First-principles data

Task: estimate the HSE12+SOC result for tetragonal LuMo₅ (space group P4/mmm).
Answer: conventional cell volume 100.9 Å³ and number of atoms in the cell 6

Task: estimate the PBE result for CuTiSn (space group P63mc).
Answer: conventional cell volume (Z = 2) 102.7 Å³

Task: estimate the HSE06 result for tetragonal BeZnGe₂Sb₄ (space group I-4).
Answer: unit-cell volume 429.8 Å³, number of formula units Z 2 and volume per atom 26.86 Å³

Task: estimate the PBEsol result for Ag2In (space group Pnma).
Answer: unit cell volume (12 atoms) 218.9 Å³ and volume per atom 18.24 Å³

Task: estimate the rev-vdW-DF2 result for Sb2S3 (space group R-3m).
Answer: cell volume (hexagonal axes, 15 atoms) 364.2 Å³

Task: estimate the r²SCAN result for cubic Ti₃GaC₄ (space group Pm-3m).
Answer: unit cell volume (Z = 1) 82.08 Å³

Task: estimate the revPBE result for body-centered cubic elemental magnesium.
Answer: cell volume 46.64 Å³ and number of atoms in the cell 2

Q: What does PBEsol give for orthorhombic Sc₂S₂Se (space group Immm)?
A: The volume of the unit cell is 220.1 Å³ and the number of formula units Z is 2.

Task: estimate the LAK result for tetragonal HfWO₄ (space group P4/mmm).
Answer: volume of the unit cell 62.78 Å³ and number of atoms in the cell 6

Task: estimate the PET-OMat-S (machine-learned potential) result for orthorhombic Zn₇S₃Te₄ (space group Imm2).
Answer: cell volume V (Z = 2) 707.3 Å³

Q: What does PBEsol give for rhombohedral Mn₂Te₃ (space group R-3)?
A: The conventional cell volume (hexagonal axes, Z = 6) is 647.5 Å³ and the volume per atom is 21.58 Å³.

Task: estimate the r²SCAN result for tetragonal V₄MnFe₂ (space group P4/mmm).
Answer: cell volume V (14 atoms) 179.5 Å³